crystal, space group, method, unit cell volume (Z = 4) [Å³]
monoclinic Ge₂COS, Cc, PBE, 363.9